r2SCAN+rVV10 run on Cl6LiNpTl (space group #163) finished: hole effective density of states (Nv) at room temperature = 2.9e+20 per cm³, spacing between the uppermost valence band and the next one of like spin = 0.00 eV, separation of the valence-band edges of the two spin channels = 0.27 eV
r2SCAN+U run on CaMn3O14P4 (space group #14) finished: hole effective density of states (Nv) at room temperature = 8.8e+20 per cm³, spacing between the uppermost valence band and the next one of like spin = 0.00 eV, separation of the valence-band edges of the two spin channels = 0.08 eV
r2SCAN+U run on Na8Mn4O11 (space group P1) finished: hole effective density of states (Nv) at room temperature = 4e+20 per cm³, spacing between the uppermost valence band and the next one of like spin = 0.52 eV, separation of the valence-band edges of the two spin channels = 0.02 eV
r2SCAN+rVV10 run on K4La3Te8U (space group #166) finished: hole effective density of states (Nv) at room temperature = 7e+20 per cm³, spacing between the uppermost valence band and the next one of like spin = 0.00 eV, separation of the valence-band edges of the two spin channels = 1.36 eV